Computed values

Crystal & Symmetry & Method & Result \\
\hline
Nb5Ru3 & P4/mmm & r²SCAN & unit cell volume 130.8 Å³; number of atoms in the cell 8 \\
2H-WTe2 & #194 & rev-vdW-DF2 & unit cell volume (Z = 2) 152.8 Å³ \\